Calculated properties

Crystal & Symmetry & System & Method & Remark & Result \\
\hline
Li3Al2O4 & P-3m1 & - & DFT (r2SCAN) & - & formation energy per atom -2.62 eV/atom \\
Pb4Mg2Se5Te & P-3m1 & - & DFT (LDA) & - & atomic volume 25.7 Å3/atom \\
CoPt8 & I4/mmm & - & PET-OMat-S (machine-learned potential) & - & lowest optical-branch frequency at the BZ center (negative for an imaginary mode) 86.03 cm⁻¹ \\
Mg3ZnO4 & R-3m & T/K = 300 & DFT (r2SCAN) & - & intragrain lattice thermal conductivity along a for a grain size of 100 nm 12 W m-1 K-1; lattice contribution to the thermal conductivity along b within one grain of size 100 nm 12 W m-1 K-1; intragrain lattice thermal conductivity along c for a grain size of 100 nm 4.5 W m-1 K-1 \\
LaPdPb & P-62m & - & DFT (r2SCAN) & - & DOS(E_F) (with SOC) 0.32 per eV per atom \\
La2AlGe & P21/m & - & DFT (r2SCAN) & - & distance between the nearest aluminum and germanium atoms 2.62 Å; distance between the nearest lanthanum and germanium atoms 3.21 Å \\
Mn2Co4GaAl & P4/mmm & - & DFT (r2SCAN) & - & Mn-3d N(E_F) per eV per Mn atom 0.46; Co-3d N(E_F) per eV per Co atom 0.67; Ga-4s N(E_F) per eV per Ga atom 0.012; Ga-4p N(E_F) per eV per Ga atom 0.14; Al-3p N(E_F) per eV per Al atom 0.15 \\
CdZn4Se4S & Imm2 & Li on Cd's site, in the growth that favours it most & r²SCAN with HSE06 band edges & further charges may be stable & defect formation energy at mid-gap -0.07 eV \\
Y2PS & R-3m & - & DFT (r2SCAN) & - & ħω_p (intraband, unscreened) 5.18 eV; smallest principal Drude plasma energy ħω_p 4.89 eV; lowest plasmon energy 1.86 eV; onset of interband transitions 0.54 eV; extent of the optically clear region above the plasmon energy 0.41 eV; fraction of incident sunlight absorbed by an opaque specimen 47 % \\
Mg3VO4 & P2/c & neutral vanadium on the Mg site (site 2 of 3), supercell size: 32 atoms & DFT (PBEsol) & - & total spin moment per cell 3 Bohr magnetons; largest local magnetic moment (spin contribution) 2.099 Bohr magnetons \\
chalcopyrite AgGaS2 & - & - & hybrid DFT (HSE06) & - & m_e* 0.19 m_e \\
C6O3N6 & P2_1 & - & r²SCAN+rVV10 & - & conduction-band density-of-states effective mass 3.1 m_e; conduction-band effective DOS at 300 K 1.3e+20 cm^-3; gap to the next-higher conduction band 0.02 eV; valence-band hole effective mass 7.6 m_e; density-of-states mass m_d* for holes 13 m_e; hole effective density of states (Nv) at 300 K 1.1e+21 cm^-3 \\
Al17O21N3 & P1 & missing N atom (VN), Wyckoff site 1a, x = 0.86, y = 0.09, z = 0.84 & r²SCAN with HSE06 band edges & further charges may be stable & (3+/2+) triple donor level above the valence band 1.35 eV; (3+/2+) triple donor level below the conduction band 4.51 eV; (2+/+) double donor level above the valence band 1.82 eV; (2+/+) double donor level below the conduction band 4.04 eV; (+/0) donor level above the valence band 5.45 eV; (+/0) donor level below the conduction band 0.42 eV \\
GaAl(H2S)BrCl5·H2O & P1 & - & r²SCAN+rVV10 & - & ΔE vs. competing phases -3 meV/atom \\
amorphous SiO2/largely crystalline HfO2 with an oxide layer of 75% Ca and 25% Nb & - & - & DFT (r2SCAN) & a learned potential made the glass & threshold voltage shift -0.777 V; Δt (thickness added to the stack) 2.355 Å; ΔE per cation vs. crystalline oxide -0.610 eV \\
PdPt5Zn6 & P2/m & - & DFT (r2SCAN) & - & single-crystal elastic constant C46 12.5 GPa \\